First-principles data

formula & symmetry & theory & remark & electron band mass [m0] \\
\hline
CaBa$_{2}$Te$_{3}$ & P-3m1 & GLLB-SC & - & 0.39 \\
La$_{2}$PbCl$_{8}$ & C2/m & r²SCAN+rVV10 & - & 8.70 \\
YPb$_{2}$LiSe$_{4}$ & P2/m & r²SCAN+rVV10 & - & 0.50 \\
In2WO6 & Pnnm & r²SCAN & - & 0.98 \\
Cd$_{2}$Pb$_{4}$Se$_{3}$S$_{3}$ & C2 & DFT-LDA & doubtful: the gap is so narrow that the bands may be inverted & 0.17 \\
Al$_{2}$Mg$_{2}$O$_{5}$ & Ima2 & r²SCAN & - & 0.38 \\
Mg$_{2}$PbSnSeTe$_{3}$ & Pm & r²SCAN+rVV10 & doubtful & 0.25 \\
AcNa$_{3}$Sb$_{2}$Se$_{6}$ & C2/m & r²SCAN+rVV10 & - & 0.72 \\